DFT results

r2SCAN+rVV10 predicts that BaOSrTe (Cmcm, orthorhombic) has an E_form of -2.48 eV atom⁻¹.
r2SCAN predicts that AlB2-type B2Zr has a ρ(300 K) for 8 nm × 8 nm wire from r2SCAN of 29.1 μΩ cm.
r2SCAN gives MnFe2Ge2 (Pmma) a mean Bader charge on manganese atoms of 0.52 e, a mean Bader charge on iron atoms of 0.13 e and a mean Bader charge on germanium atoms of -0.39 e.
HSE06 predicts that BBi3O6 (Pnma, orthorhombic) has a calculated direct band gap of 3.47 eV, a calculated band gap with SOC of 2.79 eV and a calculated direct band gap with SOC of 2.96 eV.